DFT results

Mg9La2Ba (space group R-3m, #166) | r²SCAN | modulus of rigidity 18.3 GPa | elastic modulus 46.2 GPa | Poisson ratio (ν) 0.26 | crystallographic density D_x 3.04 g cm⁻³ | K 32.6 GPa | universal anisotropy 0.13
K7N12Cl (space group R-3, #148) | r²SCAN | N 2p PDOS at E_F (states/eV/N atom) 0.61 | Cl 3p PDOS at E_F (states/eV/Cl atom) 0.005
FeMgO2 (space group P4/mmm, #123) | r²SCAN (remark: doubtful: the run may have ended in a false, metastable or unconverged electronic or spin state) | density of states within about 0.2 eV of the Fermi energy 0.533 states/eV per atom | avg. Fermi velocity v_F 2.298 10⁵ m/s | spin polarization near the Fermi level -100 % | largest single-site spin moment (m_max) 3.583 μ_B
BSF (space group P3c1, #158) | optB86b-vdW | interlayer slip barrier per unit area 0.13 meV Å⁻² | sliding barrier ΔE_slide (larger value if there are two inequivalent gaps) 0.13 meV Å⁻²
YNiSi3 (space group Cmmm) | r²SCAN | rms displacement of Y along the a axis at 298 K 0.064 Å | square root of the b-axis mean-square displacement of Y at 298 K 0.066 Å | rms thermal displacement of Y atoms parallel to c at 298 K 0.063 Å | rms displacement of Ni along the a axis at 298 K 0.068 Å | square root of the b-axis mean-square displacement of Ni at 298 K 0.060 Å | rms thermal displacement of Ni atoms parallel to c at 298 K 0.070 Å
Ga2SiS (space group I-42d, #122) | r²SCAN | theoretical smallest direct band-gap energy E_g,dir 1.87 eV
B8O (space group Cm, #8), free holes | r2SCAN+SOC | S at carrier concentration 1e+18 cm⁻³ and T = 900 K 659 μV K⁻¹ | S at carrier concentration 1e+19 cm⁻³ and T = 900 K 463 μV K⁻¹ | S at carrier concentration 1e+20 cm⁻³ and T = 900 K 287 μV K⁻¹ | S at carrier concentration 1e+21 cm⁻³ and T = 900 K 168 μV K⁻¹
rhodium monoarsenide (space group Pnma, #62) | r²SCAN | per-atom electron population of the occupied Rh(4d) states 8.2 | DOS-weighted average of E − E_F over occupied Rh 4d states -3.30 eV | per-atom electron population of the occupied As(4s) states 1.6 | DOS-weighted average of E − E_F over occupied As 4s states -12.29 eV | per-atom electron population of the occupied As(4p) states 3.3 | DOS-weighted average of E − E_F over occupied As 4p states -4.92 eV
C11H14CuN4O7 (space group P-1, #2) | r2SCAN+rVV10 | E_hull 161 meV per atom | E_coh 4.83 eV per atom | crystallographic density D_x 1.93 g cm⁻³
CrInCs2I3Cl3 (space group Fmm2, #42) | r²SCAN | enthalpy of formation -1.49 eV per atom
MnMgCs2H6 (space group P-3m1, #164) | r²SCAN | main component V_zz of the EFG tensor at H 0.60 ×10²¹ V/m² | η_Q(H) 0.71 | unsigned quadrupole coupling constant (QCC) of H 0.042 MHz | highest H NQR frequency 0.038 MHz
InNi2Pr2 (space group P4/mbm, #127) | r²SCAN (remark: 4f levels left out) | theoretical electronic band gap 0.00 eV
α-hexaboron monoxide, C_O defect | r2SCAN with HSE06 band edges (remark: further charges may be stable) | number of unpaired electrons in the 0 charge state 0.00 | number of unpaired electrons in the -1 charge state 1
potassium bisulfide (space group P21/m, #11), -1.2% isotropic strain within the (001) plane | LDA (remark: doubtful: it relaxed to a cell whose proportions differ from the given one's by over 8%) | theoretical electronic band gap 3.27 eV
La5GdPtMg2 (space group Amm2) | PET-OMat-S (machine-learned potential) | enthalpy of formation -0.28 eV per atom
(011) monoclinic disilver dimolybdate surface | r²SCAN | specific surface energy 0.38 J/m^2
C22H4F8O2 (space group P-1, #2) | HISS | theoretical electronic band gap 2.84 eV
BaPtCuBi2 (space group P21/m) | r2SCAN+rVV10 | enthalpy of formation -0.56 eV per atom
TlK5F8 (space group I-4, #82) | r²SCAN | electron effective mass 1.20 m_e
(100) AgPt4Sr surface (space group F-43m, #216), top layer 2 Pt, then Sr and, on the other side, top layer Ag, then 2 Pt | r²SCAN | mean specific surface energy 1.45 J/m^2 | average isotropic surface stress (positive = tensile) 1.1 N/m
Mo5Cu4O17 (space group P-1, #2) | r²SCAN | electron effective mass 4.70 m_e
(100) AlPtY surface (space group Pnma, #62), top layer Y, then Al | r²SCAN | direction-averaged surface stress (tensile positive) 1.4 N/m
Fe2CdTe4 (space group Pmn21, #31) | r²SCAN | net magnetic moment μ 0.00 μB/atom
SrBaCl4 (space group P4/mmm, #123), +0.8% isotropic strain within the (110) plane | PET-OMat-S (machine-learned potential) | E_strain 0.807 meV per atom | mean in-plane stress σ_∥ (positive = tensile) 0.506 GPa